Crystal	Symmetry	Functional	Result
AlRuNb	No. 63	AM05	cell volume V (Z = 4) 186.7 Å³
Ga$_{4}$Sr	No. 139	r2SCAN meta-GGA	cell volume V 209.7 Å³; number of formula units Z 2
KAuC2	P4/mmm	r2SCAN meta-GGA	cell volume V (Z = 1) 93.88 Å³
CrB-type PtTh	-	GGA-PBEsol	cell volume V (8 atoms) 191.1 Å³
Al$_{4}$CuMo$_{3}$	No. 123	r2SCAN+SOC	cell volume V (Z = 1) 116.7 Å³; volume per atom 14.59 Å³
ThCr2Si2-type Co$_{2}$LaP$_{2}$	-	r2SCAN meta-GGA	cell volume V 159.5 Å³; number of formula units Z 2
Ni$_{2}$RbS$_{2}$	No. 139	r2SCAN meta-GGA	cell volume V 191.1 Å³; number of formula units Z 2; volume per atom 19.11 Å³
Mg$_{2}$CaSb$_{2}$	No. 164	PET-OMAD-S (machine-learned potential)	cell volume V 138.4 Å³; number of atoms in the cell 5